According to r²SCAN+U+rVV10, AuFeI4 in I-4 has a distance to the next valence band of its spin of 0.00 eV.
According to HSE06 hybrid DFT, the Tb(Ba) defect in fresnoite (TiBa2Si2O8) (remark: 4f levels left out) has a transition level above valence band (+1/0) of 4.69 eV and a transition level below conduction band (+1/0) of 1.15 eV.